First-principles data

YSeF (P-6m2), temperature: 300, bands: hse06, carriers: holes, doping: 19 by AMSET (r2SCAN's bands fitted to HSE06's, with spin-orbit coupling) => Seebeck coefficient calculated with AMSET at 300 K and a hole concentration of 10¹⁹ cm⁻³ 233 μV/K, peak thermoelectric power factor (PF) for holes calculated with AMSET at 300 K 5.8 μW/(cm K²), ZT_max (p-type, T = 300 K, κph assumed) 0.13
AlGaAcH (P3m1), temperature: 300, bands: hse06, carriers: holes, doping: 19 by AMSET without the carriers' screening of phonons (r2SCAN's bands fitted to HSE06's, with spin-orbit coupling) => Seebeck coefficient calculated with AMSET at 300 K and a hole concentration of 10¹⁹ cm⁻³ 123 μV/K